Task: estimate the r2SCAN meta-GGA result for Mn2Pd3Ni (C2/m) (-1.6% uniaxial strain along [010]).
Answer: longest distance from Mn to its first shell of neighbours 2.976 Å